{"formula": "RbKTl2Te2", "sg": "No. 164", "xc": "r2SCAN+rVV10", "energy above the ground-state hull [meV atom⁻¹]": 23, "cohesive energy [eV atom⁻¹]": 2.67, "mass density [g/cm^3]": 6.09, "SOC-corrected formation energy [eV atom⁻¹]": -0.736}
{"formula": "La3Ga", "sg": "No. 221", "xc": "DFT-r2SCAN", "average La Bader charge [e]": 0.55, "average Ga Bader charge [e]": -1.65}
{"formula": "MnCo2Al2B", "sg": "No. 194", "xc": "DFT-r2SCAN", "largest atomic magnetic moment [μ_B]": 3.27, "magnetisation μ0M [T]": 0.78, "modulus of the electron spin polarization P(EF) [%]": 27, "energetic preference for ferromagnetism over the lowest-lying alternative ordering [meV per magnetic atom]": 8.8}
{"formula": "thortveitite-type scandium pyrogermanate", "sg": "No. 12", "xc": "DFT-r2SCAN", "shear modulus [GPa]": 60.6, "elastic modulus (E) [GPa]": 161, "transverse contraction ratio": 0.33, "mass density [g/cm^3]": 4.20, "bulk modulus (K) [GPa]": 152, "elastic anisotropy index Aᵁ": 0.41}